Within r2SCAN+rVV10 with HSE06 band edges, Sb on Te's site in rock-salt SrTe (space group Fm-3m) is found to have a transition level above valence band (+1/0) of 0.28 eV, a transition level below conduction band (+1/0) of 2.17 eV, a transition level above valence band (0/-1) of 0.92 eV and a transition level below conduction band (0/-1) of 1.53 eV. Within HSE06, the (H<sub>i</sub> + Zn<sub>Al</sub>) complex in wurtzite aluminum nitride is found to have a transition level above valence band (+1/0) of 0.09 eV, a transition level below conduction band (+1/0) of 5.50 eV, a transition level above valence band (0/-2) of 4.08 eV and a transition level below conduction band (0/-2) of 1.52 eV. Ti on Nb's site in Li2TaNbO6 (space group R3) was studied in r2SCAN with HSE06 band edges, where its transition level above valence band (+3/+2) equals 1.00 eV and its transition level below conduction band (+3/+2) equals 4.10 eV. Within HSE06, Br<sub>S</sub> in Ag1 P2 S6 Sc1 (space group P-31c) (remark: further charges may be stable) is found to have a transition level above valence band (+1/-1) of 1.63 eV and a transition level below conduction band (+1/-1) of 1.33 eV.